Calculated properties

## In2Te5 (diindium pentatelluride) (space group I4/m), CB electrons
HSE06 with spin–orbit coupling results
Seebeck coefficient (1e+18 cm⁻³ doping, 900 K): -675 μV K⁻¹
Seebeck coefficient (1e+19 cm⁻³ doping, 900 K): -478 μV K⁻¹
Seebeck coefficient (1e+20 cm⁻³ doping, 900 K): -286 μV K⁻¹
Seebeck coefficient (1e+21 cm⁻³ doping, 900 K): -117 μV K⁻¹

## alpha-alumina (space group R-3c), zinc-vacancy pair (Zn_Al–V_O)
PBE0 results
charge-state transition level (+2/+1) referenced to the VBM: 0.60 eV
charge-state transition level (+1/0) referenced to the VBM: 4.18 eV
charge-state transition level (0/-1) referenced to the VBM: 4.35 eV